Computed values

Within r²SCAN, Hf₃Ti₂Ni₄Ir₁₁ (space group P4/mmm) is found to have a mass per unit volume of 17.39 g cm⁻³, an atomisation energy per atom of 7.00 eV/atom and a DOS(EF) of 0.572 per eV per atom.
SrSbSe₂I (space group Pnma) was studied in r²SCAN, where its mass per unit volume equals 5.03 g cm⁻³, its ΔE vs. competing phases equals 44 meV/atom and its atomisation energy per atom equals 3.30 eV/atom.
Within r²SCAN, Li₄ScCoSn₂ (space group R3m) is found to have a mass per unit volume of 4.51 g cm⁻³, a ΔE vs. competing phases of 46 meV/atom, an atomisation energy per atom of 3.11 eV/atom and a DOS(EF) of 0.47 per eV per atom.
Within r²SCAN, SnIF (space group P3m1) is found to have a mass per unit volume of 5.64 g cm⁻³, a ΔE vs. competing phases of 133 meV/atom and an atomisation energy per atom of 3.14 eV/atom.
Within r²SCAN, LaMnGa2Al (space group I-4m2) is found to have a mass per unit volume of 5.94 g cm⁻³, an atomisation energy per atom of 3.87 eV/atom and a DOS(EF) of 0.391 per eV per atom.
Within r²SCAN, Tl₂SiF₆ (space group Fm3̄m) is found to have a mass per unit volume of 6.08 g cm⁻³, a ΔE vs. competing phases of -53 meV/atom and an atomisation energy per atom of 4.44 eV/atom. Measurements on it find a density of 5.72 g/cm³.
SrZrN₂ (space group P6₃mc) (ISPIN = 1) was studied in r2SCAN+rVV10, where its mass per unit volume equals 5.87 g cm⁻³ and its atomisation energy per atom equals 5.90 eV/atom.
CsLiMgSn (space group Pmn2₁) was studied in r²SCAN, where its mass per unit volume equals 3.31 g cm⁻³, its ΔE vs. competing phases equals 3 meV/atom and its atomisation energy per atom equals 2.13 eV/atom.
YMnPd (space group C2/m) was studied in r²SCAN, where its mass per unit volume equals 6.69 g cm⁻³, its ΔE vs. competing phases equals 93 meV/atom, its atomisation energy per atom equals 4.34 eV/atom and its DOS(EF) equals 0.65 per eV per atom.
Within optB86b-vdW, Tm(OH)₃ (space group P1) is found to have a mass per unit volume of 5.62 g cm⁻³. Measurements on Tm(OH)3 (P63/m) find a density of 6.28 g/cm³.
Within r2SCAN+U, KCr₃O₈ (space group C2/m) is found to have a mass per unit volume of 3.02 g cm⁻³.
Within r2SCAN+rVV10, NbSeCl (space group R3m) is found to have a mass per unit volume of 5.49 g cm⁻³, a ΔE vs. competing phases of 16 meV/atom and an atomisation energy per atom of 4.92 eV/atom.